First-principles data

At the r²SCAN level, the (100) surface plane of Lu$_{3}$P$_{4}$Th (Pm$\bar{3}$m) shows an adsorption energy of whole H2 in r2SCAN of -0.12 eV.